Simulation summary

formula & space group & functional & remark & enthalpy of formation [eV per atom] \\
\hline
KSr2SbCl8 & P2/m & r²SCAN+rVV10 & - & -2.14 \\
Al$_{4}$HfC$_{4}$ & P6$_{3}$mc & r2SCAN & - & -0.40 \\
Sn$_{4}$Ir$_{2}$Y$_{3}$ & C2/m & r2SCAN & - & -0.73 \\
La4Zn5Ge6 & Cmc21 & r2SCAN & - & -0.67 \\
lorandite (TlAsS$_{2}$) & - & r²SCAN-L & - & -0.35 \\
VNb$_{2}$C$_{3}$ & P4/nmm & PBEsol & - & -0.53 \\
Ga$_{2}$InZn & P2$_{1}$/m & r2SCAN & - & 0.08 \\
C$_{9}$H$_{10}$N$_{4}$O$_{3}$ & P$\bar{1}$ & r²SCAN+rVV10 & - & -0.24 \\
Al$_{2}$ZnNi$_{4}$Ge & I4/mmm & r2SCAN & - & -0.43 \\
Pt$_{2}$LaSi$_{3}$ & I4/mmm & r2SCAN & - & -0.91 \\
Zn$_{3}$Cu$_{2}$AgHf$_{3}$ & P$\bar{6}$2m & WC & doubtful: it includes the strain energy of another functional's geometry & -0.20 \\
GaCo$_{3}$WV$_{2}$Ge$_{2}$ & Imm2 & r2SCAN & - & -0.23 \\